First-principles data

trisodium vanadate [Pnma, no. 62] / derived from HSE06, and from the study of self-trapping (r2SCAN, with the carrier's self-interaction removed), with any spin-orbit correction / computed band gap (including any spin-orbit correction) minus the self-trapped electron level depth: 3.40 eV